* ZrMnGe$_{2}$ (P4/nmm, tetragonal): r²SCAN resistivity–mean free path product along the worst axis 34.0 ×10⁻¹⁶ Ω m²